{"compound": "trigonal TeAsCl", "space_group": "P3m1", "method": "PBEsol+D3", "atomic volume [Å³/atom]": 25.2}